Simulation summary

Na$_2$CuRhCl$_6$ in R3, #146 was studied in r²SCAN, where its volume of the conventional unit cell (hexagonal axes, Z = 3) equals 681.7 Å³.